Simulation summary

Crystal	Symmetry	Functional	Remark	Result
HgIn$_4$As$_4$Se	No. 160	GGA-PBEsol	-	unit cell volume (hexagonal axes, Z = 3) 850.1 Å³
SnCO$_4$	No. 5	LDA	-	unit cell volume 383.3 Å³; number of atoms in the cell 24
Mg$_2$Cd$_3$Hg$_3$S$_8$	No. 16	PET-OMAD-S+D3(BJ) (machine-learned potential)	-	unit cell volume 378.0 Å³; number of atoms in the cell 16
monoclinic InGaO3	C2/m	SevenNet-l3i5 (machine-learned potential)	-	unit cell volume (Z = 4) 257.2 Å³; volume per atom 12.86 Å³
VTa$_3$CN$_3$	No. 156	GGA-PBEsol	-	unit cell volume (Z = 1) 82.13 Å³
Li$_4$Ti$_3$O$_8$	No. 3	r²SCAN	-	unit cell volume 139.2 Å³; number of atoms in the cell 15
RbNa2As	R-3m	SevenNet-0 (machine-learned potential)	doubtful: it relaxed to a cell whose proportions differ from the given one's by over 8%	unit cell volume (hexagonal axes) 397.4 Å³; number of atoms in the cell 12; volume per atom 33.12 Å³
TaNb3Mo3Al	R3	r²SCAN	-	unit cell volume (hexagonal axes) 402.8 Å³; number of atoms in the cell 24
ZnPd2In	P4/mmm	LDA	-	unit cell volume 59.58 Å³; number of atoms in the cell 4; volume per atom 14.89 Å³
MgRh$_2$CoC	No. 123	GGA-PBEsol	-	unit cell volume 60.49 Å³; number of atoms in the cell 5; volume per atom 12.10 Å³
zinc-blende BP	F-43m	PBE+D3(BJ)	-	unit cell volume (Z = 4) 91.45 Å³; volume per atom 11.43 Å³
K$_8$BaMg$_{16}$Ga$_6$F$_{48}$	No. 225	r²SCAN	-	unit cell volume (316 atoms) 4032 Å³